CuZnGe2O6 [No. 15] by r2SCAN (remark: elastically unstable) → elastic stiffness C44 70.7 GPa, elastic stiffness C55 41.8 GPa, elastic stiffness C66 6.2 GPa, elastic stiffness C15 43.0 GPa, elastic stiffness C25 27.7 GPa, elastic stiffness C35 30.2 GPa
CaIn2O4 [No. 227], biaxial ε∥ = -2.4%, (001) plane by SevenNet-0 (machine-learned potential) → lowest zone-center optical phonon frequency (negative if imaginary) 78.20 1/cm
perovskite TlCoF3 by r2SCAN+U shifted to the HSE06 gap → long-wavelength limit of the optical refractive index n∞ 1.82, ion-clamped dielectric constant 3.32, real part of the complex refractive index at 589 nm 1.86, Abbe's number 35, direct optical absorption onset E_onset at 1 μm⁻¹ 5.16 eV, calculated excess of the optical onset over the energy gap 0.39 eV
Na3B3O4(OH)4 [Cc] by r2SCAN → ΔE_hull 1 meV/atom, cohesive energy of the solid 4.99 eV/atom, ρ 2.29 g/cm^3
Sc4SnAsTe2 [No. 10] by HSE06 → ΔHf -1.25 eV/atom
CaSn4Te5 [No. 139], conduction electrons by HSE06 + SOC → thermoelectric power at 300 K and a carrier density of 1e+18 cm⁻³ -334 uV/K, thermoelectric power at 300 K and a carrier density of 1e+19 cm⁻³ -161 uV/K, thermoelectric power at 300 K and a carrier density of 1e+20 cm⁻³ -69 uV/K, thermoelectric power at 300 K and a carrier density of 1e+21 cm⁻³ -40 uV/K
CaGa2Al2 [P4/nmm], (100) surface, 4.3 Å film by PBEsol → E_vac − EF 3.98 eV
NiN2Se2 [No. 12] by HSE06 + SOC → intrinsic carrier concentration at 300 K 2.2e+17 cm^-3, intrinsic carrier concentration at 600 K 1e+19 cm^-3, intrinsic carrier concentration at 900 K 4.3e+19 cm^-3
Mg3PbH2 [No. 63] by SevenNet-l3i5 (machine-learned potential) (remark: doubtful: it relaxed to a cell whose proportions differ from the given one's by over 8%) → bulk modulus B 32 GPa
KTl2YF6 [No. 14] by r2SCAN → ΔE_hull 45 meV/atom, cohesive energy of the solid 4.56 eV/atom, ρ 5.52 g/cm^3, DFT+SOC formation energy -3.083 eV/atom
CaMg2 [No. 227] by r2SCAN → r2SCAN full-QHA average linear CTE at 300 K 21.2 10⁻⁶/K, absolute ratio of negative- to positive-Grüneisen mode contributions to thermal expansion at 300 K, calculated with r²SCAN 0.00 %
amorphous Sb13Te76Se11 by r2SCAN+rVV10 (remark: a learned potential made the glass) → mass density 5.750 g/cm^3, Young's modulus of elasticity 20.578 GPa, ⟨CN⟩ 2.431, mean bond length 2.830 Å, ΔEf 0.061 eV/atom
Sc3Se4 [C2/m] by r2SCAN+rVV10 → shear modulus μ 49 GPa, Young's modulus of elasticity 119 GPa
Ti2TaMo [No. 216] by r2SCAN + SOC → orbital contribution to the Ta magnetic moment with spins oriented along the a axis 0.006 μB, orbital contribution to the Mo magnetic moment with spins oriented along the a axis -0.011 μB
indium beta-alumina (InAl11O17), 600 K by r2SCAN → median mean free path of heat-carrying phonons 6.7 nm, median vg (heat carriers) 4.6 km/s, median relaxation time of heat-carrying phonons 1.4 ps
Sc3NSe [No. 63] by r2SCAN → Vzz at the N nucleus -1.00 ×10²¹ V/m², asymmetry parameter η of the N EFG tensor 0.13, N quadrupolar coupling magnitude 0.495 MHz, highest-frequency N NQR line 0.387 MHz, Vzz at the Se nucleus -9.15 ×10²¹ V/m², asymmetry parameter η of the Se EFG tensor 0.26
ZnPtIrO6 [No. 163], 300 K by r2SCAN → κL 6.4 W/mK, lattice thermal conductivity κl in the absence of isotopic disorder 6.4 W/mK, lattice thermal conductivity at a grain size of 100 nm 4.5 W/mK, lattice thermal diffusivity 2.3 mm²/s, isochoric heat capacity Cv 2.80 MJ/(m³ K), mode-heat-capacity-weighted average anharmonic linewidth as a percentage of frequency 1.7
SrPd2Si2 [I4/mmm] by r2SCAN → film strain on (001) diamond for the best lattice match with symmetry preserved 16.7 %, area of the smallest commensurate cell on diamond(001) with at most 2% strain 152 Å², epitaxial strain on diamond (001) (best simple symmetry-preserving lattice match) 16.7 %, lattice-mismatch strain for the best simple fit to a diamond(001) substrate 14.1 %
Au2Hg(100) surface [No. 71] by r2SCAN+rVV10 → surface energy per unit area 0.87 J m⁻²
C18H16CoN6O2S2 [No. 2] by r2SCAN+rVV10 → number of 3d electrons per cobalt atom in filled states 7.2, DOS-weighted average of E − E_VBM over occupied Co 3d states -2.13 eV, number of 2p electrons per carbon atom in filled states 2.5, DOS-weighted average of E − E_VBM over occupied C 2p states -5.94 eV, number of 2p electrons per oxygen atom in filled states 4.7, DOS-weighted average of E − E_VBM over occupied O 2p states -4.55 eV
CoFeO(BO3) warwickite [Pnma] by r2SCAN+U → number of 3d electrons per cobalt atom in filled states 7.2, DOS-weighted average of E − E_VBM over occupied Co 3d states -2.52 eV, number of 3d electrons per iron atom in filled states 5.6, DOS-weighted average of E − E_VBM over occupied Fe 3d states -6.56 eV, number of 2p electrons per boron atom in filled states 1.0, DOS-weighted average of E − E_VBM over occupied B 2p states -5.71 eV
Ba2YTaO6 [I4/m] by r2SCAN → total magnetic moment per atom 0.00 Bohr magnetons per atom
Rb2InAsI6 [No. 146], at 1 GPa by HISS+SOC → cell volume per atom 40.8 Å³ per atom
K4GeSe4 [P-43n], Br on Se's site, site 24i at 0.1 0.35 0.61 by r2SCAN+rVV10 with HSE06 band edges → unpaired-electron count n_unp at a net charge of +1 0.00, unpaired-electron count n_unp at a net charge of 0 1, unpaired-electron count n_unp at a net charge of -1 0.00